Simulation summary

Formula & Symmetry & System & Method & Remark & Result \\
\hline
CoGe2 & Fm-3m & - & DFT-r2SCAN & - & near-Fermi-level density of states (DOS, window half-width ≈ 0.4 eV) 0.477 states/eV per atom \\
orthorhombic RbPm₂F₇ & Cmmm, #65 & - & DFT-HSE06 & 4f levels left out & theoretical band gap 8.36 eV \\
monoclinic Na₂Si₂O₅ & P2₁/c, #14 & at 600 K & DFT-r2SCAN & - & 50% quantile of the κL-weighted phonon frequency distribution for a 100 nm grain size 82 1/cm; 90% quantile of the κL-weighted phonon frequency distribution for a 100 nm grain size 665 1/cm \\
triclinic As₄S₃O & P1, #1 & - & rVV10 & - & cell volume per atom 22.7 Å³ per atom \\
C36 HfZn₂ & - & - & DFT-r2SCAN & - & density of states at the Fermi energy 0.40 per eV per atom \\
rhombohedral AgSbS₃ & R3̄, #148 & 121Sb Mössbauer parameters & r2SCAN+rVV10 & - & isomer shift (IS) at the Sb site relative to InSb 1.95 mm/s; Sb quadrupole interaction eQV_zz 0.12 mm/s; electric field gradient (EFG) Vzz at antimony nuclei -0.26 ×10²¹ V/m²; asymmetry parameter η of the Sb EFG tensor 0.00 \\
rhombohedral Sc₂Se₃ & R3̄m, #166 & - & r2SCAN+D4 & - & bulk modulus 34 GPa \\
trigonal CuIrTeO₆ & P3̄1c, #163 & - & DFT-r2SCAN & - & average copper spin moment with its induced spin polarisation included 0.88 μB; average iridium spin moment with its induced spin polarisation included 1.11 μB \\
rhombohedral BiAlO₃ & R3̄c, #167 & - & DFT-r2SCAN & - & electron occupation of the 2p subshell per oxygen atom 5.1; centroid of the occupied O 2p PDOS (E_VBM = 0) -2.87 eV \\
triclinic K₈ThMo₆O₂₄ & P1̄, #2 & - & DFT-HSE06 & - & theoretical direct gap Eg^dir 5.54 eV; theoretical electronic band gap Eg with SOC included 5.54 eV; theoretical smallest same-k valence-to-conduction gap with SOC 5.54 eV \\
orthorhombic Au₂O₃ & Fdd2, #43 & - & DFT-r2SCAN & - & ν of the strongest IR band 618 1/cm; integrated IR intensity (strongest peak) 547 km/mol; total IR intensity 1434 km/mol; highest polar longitudinal optical phonon frequency 657 1/cm \\
rhombohedral Y₈As₃NSe₄ & R3̄m, #166 & - & DFT-r2SCAN & - & E_f -1.91 eV/atom \\